DFT results

Formula, Space group, Case, Theory, Remark, Result
copper zinc indium sulfide CuZn3InS5, P1, -, r2SCAN + SOC, "The undoped crystal's own electrons and holes change the coefficient by 10 μV/K or more up to 10¹⁸ per cm³ at 900 K, and the second set's often at heavier doping and lower temperature too. Those values hang on the gap, and on giving electrons and holes the same relaxation time. r2SCAN usually makes a gap too narrow. HSE06 gives these bands a gap of 2.18 eV", undoped carriers of each sign (900 K) 2.1e+16 per cm³
yttrium gold oxide YAuO2, R-3m, -, r2SCAN meta-GGA, -, mean longitudinal polar phonon 50 meV
ordered Cs0.5K1.5MgSn, Pm, -, r2SCAN meta-GGA, -, electron mass (along b) 0.21 m_e; electron mass (along [10−1]) 0.45 m_e; electron mass (at 2° from [101]) 0.97 m_e
silver gold silicide Ag5Au3Si2, Pmma, -, r2SCAN meta-GGA, -, volume 18.0 Å³/atom
MgZnPtO4, Imma, -, r2SCAN meta-GGA, -, energy of formation -1.65 eV/atom
cubic perovskite SrCoO3, Pm-3m, "(210) surface, ending in half a plane of SrO over CoO2", r2SCAN meta-GGA, -, tensile surface stress averaged over directions -0.8 N/m
strontium rhodium tin antimonide Sr2Rh4Sn3Sb, P-4m2, -, r2SCAN meta-GGA, -, volume 22.2 Å³/atom
Cr2RuRh, Pmmn, -, r2SCAN meta-GGA, -, plasma frequency 3.58 eV; rms Fermi velocity 3.09 ×10⁵ m/s; resistivity times mean free path 13.3 ×10⁻¹⁶ Ω m²; lowest plasma frequency 3.05 eV; highest plasma frequency 3.93 eV; resistivity times mean free path along best axis 10.8 ×10⁻¹⁶ Ω m²
alpha-dizirconium oxide phosphate, -, "(10-1) facet, ZrO3-terminated, with O beneath, from the bulk band edges", r2SCAN meta-GGA, -, surface electron affinity 2.50 eV
ordered Ga0.5Al0.5Sb, I-42d, "Pm atom occupying a Ga lattice site (PmGa), in the growth that favours it most", r2SCAN+rVV10 with HSE06 band edges, -, formation energy with Fermi level at valence band top (charge +2) 3.12 eV; formation energy with Fermi level at valence band top (charge 0) 2.44 eV; formation energy with Fermi level at valence band top (charge -1) 3.90 eV; formation energy with Fermi level at valence band top (charge -3) 7.61 eV
sodium strontium gallium phosphide Na3Sr3GaP4, P6_3mc, at 600 K, r2SCAN+rVV10, -, lattice thermal conductivity (a) 0.84 W/(m K); lattice thermal conductivity (b) 0.84 W/(m K); lattice thermal conductivity (c) 0.94 W/(m K)
WSi2(110)/Si(001) interface with Al substituted for Si, -, 1.12×10¹⁴ per cm², r2SCAN meta-GGA, an idealized interface; this method failed its lab check, segregation energy (from the interior of Si) -1.41 eV; segregation energy (from the interior of WSi2) -0.38 eV; partition energy (inside WSi2 less inside Si) -1.02 eV; shift of the electron barrier (doped less clean) -0.04 eV